Within hybrid DFT (HSE06), rhombohedral FeLiO$_{6}$PbSn (space group R3) (remark: doubtful: the run may have ended in a false, metastable or unconverged electronic or spin state; another spin order may be lower) is found to have a total magnetic moment of 1.03 μB per formula unit.
Within DFT (r2SCAN), tetragonal In$_{2}$Mg$_{6}$Sr (space group P4/mmm) is found to have a net magnetic moment of 0.00 μB/formula unit.
hexagonal Ni$_{5}$Pr (space group P6/mmm) was studied in HSEsol (remark: 4f moments left out), where its magnetic moment equals 2.39 μB per formula unit.
Co2Ag2Cu (space group R3m) was studied in vdW-DF-C09 (remark: another spin order may be lower), where its total magnetic moment equals 3.29 μB per formula unit.
Within DFT (r2SCAN), rhombohedral Cr$_{2}$GeN (space group R-3m) is found to have a magnetic moment of 0.00 μB per formula unit.
calcite-type cobalt carbonate was studied in B3LYP (remark: in its own antiferromagnetic order), where its total spin moment equals 0.00 μB/formula unit.
Within r2SCAN+rVV10, monoclinic BiCl$_{5}$Hg$_{4}$Se$_{2}$ (space group P2$_{1}$/c) is found to have a total magnetic moment per formula unit of 0.00 μB.
monoclinic IrNi$_{5}$ (space group C2/m) was studied in DFT (r2SCAN), where its total magnetic moment equals 4.84 μB/formula unit.
Within DFT (r2SCAN), rhombohedral Co$_{3}$Li$_{3}$MnO$_{8}$ (space group R-3m) (remark: another spin order may be lower) is found to have a net moment of 3.0 μB/formula unit.
Cr3ZnB (space group P4mm) was studied in DFT (r2SCAN) (remark: the magnetic order is undecided), where its magnetic moment equals 0.00 μB/formula unit.
Within DFT (r2SCAN), orthorhombic Co$_{5}$MnTl$_{6}$ (space group Cmmm) (remark: another spin order may be lower) is found to have a magnetic moment of 11.22 μB/formula unit.
rhombohedral F$_{9}$Hg$_{4}$ (space group R-3m) was studied in DFT (r2SCAN), where its net moment equals 0.00 μB/formula unit.
Within DFT (r2SCAN), CsK3B12H32 (space group Pmm2) is found to have a net magnetic moment of 0.00 μB per formula unit.
KW7N12 (space group P-31m) was studied in DFT (r2SCAN), where its total spin moment equals 0.00 μB/formula unit.
Within vdW-DF-cx, β-tungsten oxide (O$_{29}$W$_{10}$) is found to have a total spin moment of 0.00 μB/formula unit.
Rb2MnBr3Cl (space group Ama2) was studied in r2SCAN+U+rVV10, where its net magnetic moment per formula unit equals 5.00 μB.